Calculated properties

GaGd3O6 [Cmc21, #36] | harmonic phonons in HSE06 (as a correction to r2SCAN's, with PBEsol's Born charges) | vibrational contribution to the entropy at T = 298 K at the HSE06 level: 221 J/(mol K) | heat capacity at 298 K in the harmonic approximation (HSE06): 201 J/(mol K) | upper edge divided by lower edge of the lowest-frequency gap in the HSE06 phonon spectrum (set to 1 without a gap): 1.09 | ω_max(Γ) (HSE06, no LO-TO splitting): 672 cm^-1 | HSE06 most negative phonon frequency (0 if no imaginary modes): 0 cm^-1 | HSE06 frequency of the softest zone-centre optic mode (negative when imaginary): 71 cm^-1
InSi3Y4 [Pmm2, #25] | DFT-r2SCAN | E above hull: 44 meV/atom | E_coh: 4.90 eV atom⁻¹ | density of states at the Fermi energy: 0.53 per eV per atom | γ_bare: 9.92 mJ/(mol K²) | crystal density: 4.93 g cm⁻³
Te2Y [P4/nmm, #129] | r2SCAN+rVV10 | constant-volume heat capacity at 50 K: 39.3 J/(mol K) | constant-volume heat capacity at 100 K: 61.8 J/(mol K) | constant-volume heat capacity at 200 K: 71.1 J/(mol K) | constant-volume heat capacity at 298 K: 73.2 J/(mol K) | constant-volume heat capacity at 600 K: 74.4 J/(mol K) | constant-volume heat capacity at 1000 K: 74.7 J/(mol K)
Ag3PSe4 [Pmn21, #31] | DFT-r2SCAN | S_vib at 50 K: 77.6 J/(mol K) | S_vib at 100 K: 161.6 J/(mol K) | S_vib at 200 K: 273.6 J/(mol K) | S_vib at 298 K: 347.2 J/(mol K) | S_vib at 600 K: 482.4 J/(mol K) | S_vib at 1000 K: 583.2 J/(mol K)